First-principles data

When Cu5Au in P2/m is calculated with DFT-PBEsol, the cell volume is 73.96 Å³ and the number of formula units Z is 1.
When aluminum bromide in C2/m is calculated with r²SCAN+rVV10, the cell volume (16 atoms) is 429.9 Å³.